DFT results

Compound; Symmetry; System; Method; Remark; Result
AgSiY; P-62m; -; r²SCAN + SOC; The undoped crystal's own electrons and holes change the coefficient by 10 μV/K or more up to 10²⁰ per cm³ at 300 K, up to 10²¹ at 600 K and up to 10²¹ at 900 K, and the second set's often at heavier doping and lower temperature too. Those values, of which some even have their sign reversed, hang on the overlap, and on giving electrons and holes the same relaxation time. r2SCAN can close a real gap. HSE06 gives these bands no gap; "Seebeck coefficient S of the undoped material at room temperature -18 μV K⁻¹; Seebeck coefficient S of the undoped material at 600 K -15 μV K⁻¹; Seebeck coefficient S of the undoped material at 900 K -5 μV K⁻¹"
Ge2SSe3; -; sheet; r²SCAN; doubtful; VBM depth below vacuum 6.1 eV
VRh4Zn2Sn; P4/mmm; -; r²SCAN; -; ρλ figure of merit along the worst transport axis 55.8 ×10⁻¹⁶ Ω m²
C2CaF6O6S2; R-3; (0001) face; r²SCAN+rVV10; -; specific surface energy 0.1 J/m²
Ga2VZr6; P-62m; -; r²SCAN; -; "free-carrier plasma frequency 2.65 eV; Fermi-surface rms average of vF 2.51 ×10⁵ m/s; product of resistivity and mean free path 19.6 ×10⁻¹⁶ Ω m²; minimum plasma energy ħω_p 2.49 eV; ωp,max 2.93 eV; resistivity × MFP along the best axis 15.0 ×10⁻¹⁶ Ω m²"
BaCuTe2; P21/c; -; r²SCANh; -; ΔHf -1.1 eV per atom
Al2Cu4MgTi; P4/mmm; -; r²SCAN; -; "σ_abs/V for a small spherical nanoparticle in water at λ = 400–700 nm 13 μm²/μm³; σ_abs/V for a small spherical nanoparticle in water at λ = 700–1350 nm 5.0 μm²/μm³"
YAuOSe; P21; -; r²SCAN; -; calculated band gap 2.1 eV
BaGdI4; C2/c; -; r²SCAN+rVV10; -; "E above hull 57 meV atom⁻¹; atomization energy per atom 3.81 eV per atom; density ρ 5.70 g/cm³; E_form (SOC) -1.738 eV per atom"
Al2Cs3F9; P63/mmc; T = 300 K; r²SCAN; -; "frequency at 50% cumulative lattice thermal conductivity 33 cm⁻¹; frequency at 90% cumulative lattice thermal conductivity 323 cm⁻¹"
tetragonal O3SrTi; -; interstitial Mo diffusion, q=+6; HSE06; "In r2SCAN a form with the displaced host atom further from the guest, or the host further rearranged, lies up to 0.1 eV below the lowest compact form; this method missed its lab check"; migration barrier in all three dimensions 3.20 eV
PRuTa; Pnma; -; r²SCAN + SOC; The undoped crystal's own electrons and holes change the coefficient by 10 μV/K or more up to 10²¹ per cm³ at 300 K, up to 10²¹ at 600 K and up to 10²¹ at 900 K, and the second set's often at heavier doping and lower temperature too. Those values, of which some even have their sign reversed, hang on the overlap, and on giving electrons and holes the same relaxation time. r2SCAN can close a real gap. HSE06 gives these bands no gap; "Seebeck coefficient Sa of the undoped material at room temperature -13 μV K⁻¹; Seebeck coefficient Sa of the undoped material at 600 K -24 μV K⁻¹; Seebeck coefficient Sa of the undoped material at 900 K -28 μV K⁻¹; intrinsic Sbb(300 K) 4 μV K⁻¹; intrinsic Sbb(600 K) 5 μV K⁻¹; intrinsic Sbb(900 K) 2 μV K⁻¹"
alpha-TeO2; P41212; interstitial H, in the growth that favours it most; r²SCAN with HSE06 band edges; further charges may be stable; "defect formation energy at the valence band maximum (q = +1) -1.47 eV; defect formation energy at the valence band maximum (q = -1) 4.61 eV"
Co13Ga3; Amm2; -; r²SCAN + SOC; -; "magnetocrystalline anisotropy K 0.13 MJ/m³; magneto-crystalline anisotropy energy E_MCA 0.011 meV per magnetic atom; magnetic hardness parameter √(K/(μ₀M_s²)) 0.29; spin-only magnetisation 1.38 T"
B2F2O3Pb; P31m; -; r²SCAN; -; total (electronic + ionic) dielectric constant 13
LiBaBi; P63/mmc; at 300 K; r²SCAN+rVV10; -; "κL along a in a single 100 nm grain 2.4 W m⁻¹ K⁻¹; lattice thermal conductivity along the b axis within a single 100 nm grain 2.4 W m⁻¹ K⁻¹; c-axis κph within one 100 nm crystallite 2.0 W m⁻¹ K⁻¹"
Ca2Cu3PdSn4; P-4m2; -; r²SCAN; -; "magnitude of CQ(Pd) 23.2 MHz; frequency of the uppermost Pd NQR line 6.95 MHz"
SiGe3/Ta0.8Zr0.2O2.4 interface; -; -; dielectric-dependent PBE0; "a learned potential made the glass; this method failed its lab check"; calculated electronic band gap of the insulating layer 5.563 eV
CsF4V; P2/c; (010) face, outermost layer Cs, subsurface Cs and 4 F; r²SCAN+U; -; magnetization integrated within the sphere around each topmost V atom 1.50 μ_B
Y2RhGa; P21/m; -; r²SCAN; metallic, and in good metals electrons carry most of the heat; "bulk modulus divided by modulus of rigidity 4.87; compressional wave velocity 3.97 km s⁻¹; shear wave velocity 1.59 km s⁻¹; mean sound velocity vm 1.80 km s⁻¹; θD 190 K; amorphous limit of the lattice thermal conductivity 0.50 W m⁻¹ K⁻¹"
Zr3Ti2Mn3; P6/mmm; -; r²SCAN; -; ΔHf -0.1 eV per atom
BiCa2O6Sc; Fm-3m; -; HSE06; -; mean atomic volume 14 Å³ per atom
Cu2FeSnSe4; I-42m; (101) surface, ending in Sn over Se, from the bulk band edges; HSE06; -; surface electron affinity χ 4.1 eV
Cl5PaRb; C2/c; -; HSE06; -; calculated direct band gap 3.29 eV